We ran DFT-r2SCAN on cubic Hf3N4 [I-43d, No. 220] and found that its cell volume (28 atoms) is 301.8 Å³.
When TiIr2Ga [I4/mmm, No. 139] is calculated with MS0, the unit cell volume is 112.8 Å³, the number of atoms in the cell is 8 and the volume per atom is 14.09 Å³.
When CsPaS3 [Pm-3m, No. 221] is calculated with r2SCAN+rVV10, the unit cell volume (Z = 1) is 146.1 Å³.
When AgO [P42/mmc, No. 131] is calculated with DFT-PBEsol, the unit-cell volume is 57.36 Å³ and the number of atoms in the cell is 4.
When Ti3Mo5 [Cmmm, No. 65] is calculated with DFT-HSE06, the conventional cell volume is 247.3 Å³, the number of atoms in the cell is 16 and the volume per atom is 15.46 Å³.
We ran r2SCAN0 on Mg7Si4O14(OH)2 [C2, No. 5] and found that its unit-cell volume is 529.5 Å³ and its number of formula units Z is 2.
We ran r2SCAN+D3 on B2 HfCo [Pm-3m, No. 221] and found that its conventional cell volume is 31.38 Å³ and its number of atoms in the cell is 2.
We ran DFT-r2SCAN on Na2TlPO4 [I-42m, No. 121] and found that its cell volume (16 atoms) is 230.3 Å³.